First-principles data

crystal	symmetry	theory	result	measured
Pt12Rh3Fe	P4/mmm	r2SCAN	ΔE_hull 21 meV per atom; cohesive energy (E_coh) 5.66 eV per atom; Fermi-level density of states 1.17 per eV per atom; bare Sommerfeld coefficient 44.3 mJ/(mol K²); calculated density 18.87 g/cm³; cohesive energy including spin-orbit coupling 5.22 eV per atom	-
iron(II,III) sulfide (Fe3S4)	P-1	r2SCAN	ΔE_hull 126 meV per atom; cohesive energy (E_coh) 4.12 eV per atom; Fermi-level density of states 0.33 per eV per atom; bare Sommerfeld coefficient 5.39 mJ/(mol K²); calculated density 3.88 g/cm³	Fe3S4 (spinel, Fd-3m): density = 4.08 g/cm³ (from unit cell)
Sc2Ru5B2Sb	P4/mbm	r2SCAN	ΔE_hull 33 meV per atom; cohesive energy (E_coh) 6.05 eV per atom; Fermi-level density of states 0.53 per eV per atom; bare Sommerfeld coefficient 12.6 mJ/(mol K²); calculated density 8.96 g/cm³; formation energy per atom including spin-orbit coupling -0.603 eV per atom	-
GaRuCa4	C2/c	r2SCAN	ΔE_hull 74 meV per atom; cohesive energy (E_coh) 3.05 eV per atom; Fermi-level density of states 0.37 per eV per atom; bare Sommerfeld coefficient 5.28 mJ/(mol K²); calculated density 3.37 g/cm³	-